DFT (r2SCAN) predicts that calcite-type ScBO3 (R-3c) has a unit cell volume (hexagonal axes) of 300.6 Å³, a number of formula units Z of 6 and a volume per atom of 10.02 Å³.

GFN1-xTB (tight binding) gives In3Ga2P4Sb (Cm, monoclinic) a unit cell volume of 518.1 Å³ and a number of formula units Z of 2.

DFT (PBE) predicts that hcp iron (P6_3/mmc, hexagonal) has a unit cell volume (2 atoms) of 20.42 Å³.

DFT (r2SCAN) gives Cd2SSe (P1, triclinic) a unit cell volume of 217.2 Å³ and a number of formula units Z of 2.

hybrid DFT (HSE06) predicts that Zr5Si (R32, rhombohedral) has a unit cell volume (hexagonal axes, 18 atoms) of 385.3 Å³.

DFT (PBE) gives SnSiO4 (Ima2) a unit cell volume of 575.0 Å³, a number of formula units Z of 4 and a volume per atom of 23.96 Å³.

DFT (PBEsol) predicts that Mg3CdN (Pm-3m, cubic) has a unit cell volume of 80.96 Å³ and a number of formula units Z of 1.

mBEEF predicts that Cs2SCl6 (Fm-3m, cubic) has a unit cell volume of 1155 Å³ and a number of formula units Z of 4.

r2SCAN+rVV10 predicts that CaSn4Te5 (Cmmm, orthorhombic) has a unit cell volume of 639.0 Å³, a number of atoms in the cell of 20 and a volume per atom of 31.95 Å³.

r2SCAN+rVV10 predicts that beta-NaFeO2-type zinc germanium nitride has a unit cell volume of 180.3 Å³ and a number of formula units Z of 4.

MACE-MPA-0 (machine-learned potential) predicts that Cs4Sn3PbCl12 (Im-3m) has a unit cell volume (Z = 2) of 1453 Å³ and a volume per atom of 36.33 Å³.

SevenNet-0 (machine-learned potential) predicts that Ba2ZrRuO6 (P4/mmm, tetragonal) has a unit cell volume (Z = 1) of 144.8 Å³.

DFT (r2SCAN) predicts that K3NpMo2O10 (P-1, triclinic) has a unit cell volume of 565.1 Å³ and a number of atoms in the cell of 32.

DFT (r2SCAN) predicts that Mg3SiO4F2 (Pnma) has a unit cell volume of 420.4 Å³ and a number of atoms in the cell of 40.

SevenNet-0 (machine-learned potential) predicts that Tl3SbS3 (R3m, rhombohedral) has a unit cell volume (hexagonal axes) of 632.0 Å³ and a number of atoms in the cell of 21.

DFT (PBEsol) predicts that hexagonal diamond silicon has a unit cell volume of 80.06 Å³, a number of atoms in the cell of 4 and a volume per atom of 20.01 Å³.